- C18H22N2O10 [P-1]: r²SCAN+rVV10 number of electrons in occupied 2p states per N atom 4.1, centre of gravity of the occupied N 2p states with respect to the top of the valence band -5.79 eV
- monoclinic Rb4U3O8(AsO4)2 [P2_1/m]: r2SCAN number of electrons in occupied 4s states per As atom 0.5, centre of gravity of the occupied As 4s states with respect to the top of the valence band -7.94 eV, number of electrons in occupied 4p states per As atom 1.2, centre of gravity of the occupied As 4p states with respect to the top of the valence band -4.43 eV, number of electrons in occupied 2p states per O atom 4.7, centre of gravity of the occupied O 2p states with respect to the top of the valence band -2.18 eV
- orthorhombic SrY2AgAu2In3 [Amm2]: r2SCAN number of electrons in occupied 5s states per In atom 1.3, centroid of the occupied In 5s PDOS (EF = 0) -5.63 eV, number of electrons in occupied 5p states per In atom 2.5, centroid of the occupied In 5p PDOS (EF = 0) -2.34 eV
- Y2RuSnC [P4/mmm]: r2SCAN number of electrons in occupied 5p states per Sn atom 2.9, centroid of the occupied Sn 5p PDOS (EF = 0) -2.69 eV, number of electrons in occupied 2p states per C atom 3.2, centroid of the occupied C 2p PDOS (EF = 0) -3.69 eV
- monoclinic Ti4NbRu [C2/m]: r2SCAN number of electrons in occupied 3d states per Ti atom 2.9, centroid of the occupied Ti 3d PDOS (EF = 0) -1.49 eV, number of electrons in occupied 4d states per Nb atom 4.5, centroid of the occupied Nb 4d PDOS (EF = 0) -1.80 eV, number of electrons in occupied 4d states per Ru atom 7.4, centroid of the occupied Ru 4d PDOS (EF = 0) -2.85 eV
- Mn3RhAs4 [P2/m]: r2SCAN number of electrons in occupied 4p states per As atom 3.8, centroid of the occupied As 4p PDOS (EF = 0) -3.79 eV
- tetragonal Pd5SnSe [P4/mmm]: r2SCAN number of electrons in occupied 4d states per Pd atom 9.3, centroid of the occupied Pd 4d PDOS (EF = 0) -3.07 eV, number of electrons in occupied 5s states per Sn atom 1.4, centroid of the occupied Sn 5s PDOS (EF = 0) -8.31 eV, number of electrons in occupied 5p states per Sn atom 2.5, centroid of the occupied Sn 5p PDOS (EF = 0) -4.37 eV
- monoclinic Ba6Rh2PBr3 [C2/m]: r²SCAN+rVV10 number of electrons in occupied 5p states per Ba atom 6.0, centre of gravity of the occupied Ba 5p states with respect to the top of the valence band -13.07 eV, number of electrons in occupied 4d states per Rh atom 9.2, centre of gravity of the occupied Rh 4d states with respect to the top of the valence band -0.71 eV, number of electrons in occupied 3p states per P atom 4.9, centre of gravity of the occupied P 3p states with respect to the top of the valence band -0.83 eV
- Hg3HfSe2F6 [P-3m1]: r2SCAN number of electrons in occupied 5d states per Hg atom 9.9, centre of gravity of the occupied Hg 5d states with respect to the top of the valence band -4.66 eV, number of electrons in occupied 5d states per Hf atom 1.4, centre of gravity of the occupied Hf 5d states with respect to the top of the valence band -3.31 eV, number of electrons in occupied 4p states per Se atom 4.6, centre of gravity of the occupied Se 4p states with respect to the top of the valence band -1.13 eV
- monoclinic Cs2Li2SrBr6 [C2/m]: r²SCAN+rVV10 number of electrons in occupied 5p states per Cs atom 6.0, centre of gravity of the occupied Cs 5p states with respect to the top of the valence band -6.46 eV, number of electrons in occupied 4p states per Br atom 5.8, centre of gravity of the occupied Br 4p states with respect to the top of the valence band -0.89 eV
- RbSnSb [R3m]: r²SCAN+rVV10 number of electrons in occupied 5s states per Sb atom 1.7, centre of gravity of the occupied Sb 5s states with respect to the top of the valence band -9.08 eV, number of electrons in occupied 5p states per Sb atom 3.6, centre of gravity of the occupied Sb 5p states with respect to the top of the valence band -2.37 eV
- tetragonal MnRhCu2 [P4/mmm]: r2SCAN number of electrons in occupied 3d states per Mn atom 5.5, centroid of the occupied Mn 3d PDOS (EF = 0) -3.03 eV, number of electrons in occupied 4d states per Rh atom 8.6, centroid of the occupied Rh 4d PDOS (EF = 0) -2.39 eV, number of electrons in occupied 3d states per Cu atom 9.7, centroid of the occupied Cu 3d PDOS (EF = 0) -2.86 eV
- triclinic C4H12F6N10Si [P-1]: r²SCAN+rVV10 number of electrons in occupied 3p states per Si atom 0.6, centre of gravity of the occupied Si 3p states with respect to the top of the valence band -7.09 eV, number of electrons in occupied 2p states per C atom 1.9, centre of gravity of the occupied C 2p states with respect to the top of the valence band -7.15 eV, number of electrons in occupied 2p states per N atom 3.7, centre of gravity of the occupied N 2p states with respect to the top of the valence band -5.82 eV
- orthorhombic LaAgGa2 [Cmcm]: r2SCAN number of electrons in occupied 4s states per Ga atom 1.1, centroid of the occupied Ga 4s PDOS (EF = 0) -6.41 eV, number of electrons in occupied 4p states per Ga atom 2.2, centroid of the occupied Ga 4p PDOS (EF = 0) -2.59 eV
- Sr2Au3In6 [P-62m]: r2SCAN number of electrons in occupied 5d states per Au atom 9.6, centroid of the occupied Au 5d PDOS (EF = 0) -4.81 eV, number of electrons in occupied 5s states per In atom 1.3, centroid of the occupied In 5s PDOS (EF = 0) -5.42 eV, number of electrons in occupied 5p states per In atom 2.3, centroid of the occupied In 5p PDOS (EF = 0) -2.88 eV
- Pt5AgZn6 [Cmmm]: r2SCAN number of electrons in occupied 5d states per Pt atom 9.3, centroid of the occupied Pt 5d PDOS (EF = 0) -3.51 eV, number of electrons in occupied 4d states per Ag atom 9.8, centroid of the occupied Ag 4d PDOS (EF = 0) -5.60 eV, number of electrons in occupied 3d states per Zn atom 10, centroid of the occupied Zn 3d PDOS (EF = 0) -7.60 eV
- orthorhombic NaPbClF2 [Cmcm]: r2SCAN number of electrons in occupied 6s states per Pb atom 1.9, centre of gravity of the occupied Pb 6s states with respect to the top of the valence band -4.93 eV, number of electrons in occupied 6p states per Pb atom 0.8, centre of gravity of the occupied Pb 6p states with respect to the top of the valence band -2.90 eV, number of electrons in occupied 3p states per Cl atom 5.6, centre of gravity of the occupied Cl 3p states with respect to the top of the valence band -1.01 eV
- tetragonal BiMn(AsO4)2 [I-4m2]: r²SCAN+U number of electrons in occupied 4s states per As atom 0.5, centroid of the occupied As 4s PDOS (EF = 0) -8.95 eV, number of electrons in occupied 4p states per As atom 1.2, centroid of the occupied As 4p PDOS (EF = 0) -5.17 eV, number of electrons in occupied 2p states per O atom 5.0, centroid of the occupied O 2p PDOS (EF = 0) -3.01 eV
- hexagonal InZr4N3 [P6_3/mmc]: r2SCAN number of electrons in occupied 2p states per N atom 4.1, centroid of the occupied N 2p PDOS (EF = 0) -5.41 eV
- monoclinic LiAg2Bi3S6 [C2/m]: r2SCAN number of electrons in occupied 4d states per Ag atom 9.9, centre of gravity of the occupied Ag 4d states with respect to the top of the valence band -3.34 eV, number of electrons in occupied 6s states per Bi atom 2.0, centre of gravity of the occupied Bi 6s states with respect to the top of the valence band -10.47 eV, number of electrons in occupied 6p states per Bi atom 2.2, number of electrons in occupied 3p states per S atom 4.8
- monoclinic Fe4(C2O4)(PO4)2·2H2O [P2_1/c]: r²SCAN+U+rVV10 number of electrons in occupied 3d states per Fe atom 6.2, centre of gravity of the occupied Fe 3d states with respect to the top of the valence band -3.24 eV, number of electrons in occupied 1s states per H atom 0.4, centre of gravity of the occupied H 1s states with respect to the top of the valence band -8.64 eV, number of electrons in occupied 2p states per C atom 1.5, centre of gravity of the occupied C 2p states with respect to the top of the valence band -7.19 eV
- trigonal La3SI7 [P3m1]: r²SCAN+rVV10 number of electrons in occupied 5d states per La atom 1.7, number of electrons in occupied 4f states per La atom 0.2, centre of gravity of the occupied La 4f states with respect to the top of the valence band -0.74 eV, number of electrons in occupied 3p states per S atom 4.7, centre of gravity of the occupied S 3p states with respect to the top of the valence band -1.20 eV, number of electrons in occupied 5p states per I atom 5.3
- cubic Nb3Al2N [P4_132]: r2SCAN number of electrons in occupied 4d states per Nb atom 4.1, centroid of the occupied Nb 4d PDOS (EF = 0) -2.77 eV, number of electrons in occupied 3p states per Al atom 2.2, centroid of the occupied Al 3p PDOS (EF = 0) -3.51 eV, number of electrons in occupied 2p states per N atom 4.0, centroid of the occupied N 2p PDOS (EF = 0) -5.62 eV
- monoclinic VGa2Al8 [C2/m]: r2SCAN number of electrons in occupied 3d states per V atom 4.1, centroid of the occupied V 3d PDOS (EF = 0) -1.65 eV, number of electrons in occupied 4s states per Ga atom 1.1, centroid of the occupied Ga 4s PDOS (EF = 0) -5.85 eV, number of electrons in occupied 4p states per Ga atom 2.1, centroid of the occupied Ga 4p PDOS (EF = 0) -4.45 eV